DFT results

Q: What does r2SCAN give for LiCd2GaS4 (I-42m, No. 121)?
A: The bulk/shear modulus ratio is 2.63, the speed of longitudinal sound waves is 4.47 km s⁻¹, the v_t is 2.24 km s⁻¹, the average sound velocity is 2.52 km s⁻¹, the characteristic Debye temperature Θ is 265 K and the minimum lattice thermal conductivity is 0.62 W m⁻¹ K⁻¹.

Task: estimate the r2SCAN result for AuGeAs (C2, No. 5).
Answer: bulk/shear modulus ratio 1.96, speed of longitudinal sound waves 3.82 km s⁻¹, v_t 2.10 km s⁻¹, average sound velocity 2.34 km s⁻¹, characteristic Debye temperature Θ 250 K and minimum lattice thermal conductivity 0.57 W m⁻¹ K⁻¹

Task: estimate the r2SCAN result for Hf3PdCu2Al3 (P-62m, No. 189) (remark: metallic, and in good metals electrons carry most of the heat).
Answer: bulk/shear modulus ratio 1.81, speed of longitudinal sound waves 5.18 km s⁻¹, v_t 2.92 km s⁻¹, average sound velocity 3.25 km s⁻¹, characteristic Debye temperature Θ 380 K and minimum lattice thermal conductivity 0.95 W m⁻¹ K⁻¹

Task: estimate the r²SCAN+rVV10 result for BaLaAgS3 (Pnma).
Answer: bulk/shear modulus ratio 1.92, speed of longitudinal sound waves 4.04 km s⁻¹, v_t 2.24 km s⁻¹, average sound velocity 2.49 km s⁻¹, characteristic Debye temperature Θ 251 K and minimum lattice thermal conductivity 0.54 W m⁻¹ K⁻¹

Task: estimate the r²SCAN+rVV10 result for AuBi (P63/mmc, No. 194) (remark: metallic, and in good metals electrons carry most of the heat).
Answer: bulk/shear modulus ratio 4.96, speed of longitudinal sound waves 2.94 km s⁻¹, v_t 1.17 km s⁻¹, average sound velocity 1.33 km s⁻¹, characteristic Debye temperature Θ 135 K and minimum lattice thermal conductivity 0.34 W m⁻¹ K⁻¹

Q: What does r2SCAN give for CoNi3 (I4/mmm, No. 139) (remark: metallic, and in good metals electrons carry most of the heat)?
A: The bulk/shear modulus ratio is 2.07, the speed of longitudinal sound waves is 6.23 km s⁻¹, the v_t is 3.38 km s⁻¹, the average sound velocity is 3.77 km s⁻¹, the characteristic Debye temperature Θ is 511 K and the minimum lattice thermal conductivity is 1.5 W m⁻¹ K⁻¹.

Task: estimate the r2SCAN result for BaMnPF (P4/nmm).
Answer: bulk/shear modulus ratio 1.63, speed of longitudinal sound waves 4.63 km s⁻¹, v_t 2.69 km s⁻¹, average sound velocity 2.98 km s⁻¹, characteristic Debye temperature Θ 324 K and minimum lattice thermal conductivity 0.74 W m⁻¹ K⁻¹

Task: estimate the r²SCAN+rVV10 result for NbRhS4 (Pmn21, No. 31).
Answer: bulk/shear modulus ratio 1.98, speed of longitudinal sound waves 4.09 km s⁻¹, v_t 2.24 km s⁻¹, average sound velocity 2.50 km s⁻¹, characteristic Debye temperature Θ 278 K and minimum lattice thermal conductivity 0.67 W m⁻¹ K⁻¹